Crystal	Symmetry	Functional	Result
YMnSi2	Pnma	r2SCAN	energy above hull 0.0 meV/atom; cohesive energy 4.83 eV/atom; states at Fermi level 0.55 per eV per atom; unenhanced Sommerfeld coefficient 5.16 mJ/(mol K²); density 4.77 g/cm³
Ag2Si2Sm	I4/mmm, no. 139	r2SCAN	energy above hull 0.0 meV/atom; states at Fermi level 0.20 per eV per atom; unenhanced Sommerfeld coefficient 2.35 mJ/(mol K²); density 7.48 g/cm³
In3Te4	R-3m, no. 166	r2SCAN+rVV10	energy above hull 23 meV/atom; cohesive energy 2.97 eV/atom; states at Fermi level 0.18 per eV per atom; unenhanced Sommerfeld coefficient 2.94 mJ/(mol K²); density 6.55 g/cm³; formation energy with spin-orbit coupling -0.400 eV/atom
Ba5Ag2Au5	C2/m	r2SCAN	energy above hull 40 meV/atom; cohesive energy 3.40 eV/atom; states at Fermi level 0.47 per eV per atom; unenhanced Sommerfeld coefficient 13.3 mJ/(mol K²); density 8.33 g/cm³; formation energy with spin-orbit coupling -0.636 eV/atom
BiNd2	I4/mmm, no. 139	r2SCAN+rVV10	energy above hull 0.0 meV/atom; states at Fermi level 0.81 per eV per atom; unenhanced Sommerfeld coefficient 5.70 mJ/(mol K²); density 8.69 g/cm³; net moment without 4f moments 0.77 μB per formula unit; formation energy with spin-orbit coupling -0.842 eV/atom
Co4Si2Y	P42/mnm, no. 136	r2SCAN	energy above hull 122 meV/atom; cohesive energy 5.04 eV/atom; states at Fermi level 0.68 per eV per atom; unenhanced Sommerfeld coefficient 11.27 mJ/(mol K²); density 6.77 g/cm³
Hf2Rh3Sn	P-3m1	r2SCAN	energy above hull 36 meV/atom; cohesive energy 6.24 eV/atom; states at Fermi level 0.60 per eV per atom; unenhanced Sommerfeld coefficient 8.52 mJ/(mol K²); density 12.68 g/cm³; formation energy with spin-orbit coupling -0.857 eV/atom
Zr8Al	I4/mmm	r2SCAN	energy above hull 47 meV/atom; cohesive energy 5.55 eV/atom; states at Fermi level 0.92 per eV per atom; unenhanced Sommerfeld coefficient 19.44 mJ/(mol K²); density 6.25 g/cm³
F6HHgPb	P1, no. 1	r2SCAN	energy above hull 80 meV/atom; cohesive energy 3.06 eV/atom; states at Fermi level 0.13 per eV per atom; unenhanced Sommerfeld coefficient 2.70 mJ/(mol K²); density 6.93 g/cm³; formation energy with spin-orbit coupling -1.807 eV/atom
AgAs4Ca2Ni3	P-4m2, no. 115	r2SCAN	energy above hull 55 meV/atom; cohesive energy 3.89 eV/atom; states at Fermi level 0.33 per eV per atom; unenhanced Sommerfeld coefficient 7.8 mJ/(mol K²); density 6.37 g/cm³
Pt3Rh2Sn	Fddd, no. 70	r2SCAN	energy above hull 66 meV/atom; cohesive energy 5.40 eV/atom; states at Fermi level 0.91 per eV per atom; unenhanced Sommerfeld coefficient 12.84 mJ/(mol K²); density 16.26 g/cm³; formation energy with spin-orbit coupling -0.192 eV/atom
Ni15AlSi4	P4/mmm	r2SCAN	energy above hull 0.0 meV/atom; cohesive energy 5.04 eV/atom; states at Fermi level 0.54 per eV per atom; unenhanced Sommerfeld coefficient 25.2 mJ/(mol K²); density 8.06 g/cm³